First-principles data

When RbIn3Te4 in P4/mcc is calculated with r²SCAN+rVV10, the E_f is -0.63 eV atom⁻¹.
We ran r2SCAN on BaPbCu4O4 in No. 13 and found that its E_f is -1.11 eV atom⁻¹.
When La2SbH3 in No. 164 is calculated with r²SCANh, the E_f is -0.99 eV atom⁻¹.
We ran PBE on CsFe2O3(OH) in No. 4 and found that its E_f is -1.15 eV atom⁻¹.